Calculated properties

Calculations on EuMnOTe2 (space group C2/m) with r²SCAN yield a closest Mn–O contact distance of 1.93 angstrom, a closest Eu–O contact distance of 2.40 angstrom and a closest Mn–Te contact distance of 2.69 angstrom.
With r²SCAN+rVV10, we obtain for triclinic C11H17N3O4S (space group P-1, #2) a closest H–O contact distance of 0.97 angstrom, a closest H–N contact distance of 1.01 angstrom, a closest C–H contact distance of 1.08 angstrom, a closest C–N contact distance of 1.29 angstrom, a closest C–O contact distance of 1.35 angstrom and a dNN(C–C) of 1.39 angstrom.
With r²SCAN, we obtain for orthorhombic Nb6W5Fe (space group Immm, #71) a closest Nb–Fe contact distance of 2.76 angstrom and a closest Nb–W contact distance of 2.76 angstrom.
With r²SCAN, we obtain for orthorhombic Au8Zn2Al3 (space group Cmmm, #65) a closest Au–Al contact distance of 2.63 angstrom and a closest Au–Zn contact distance of 2.65 angstrom.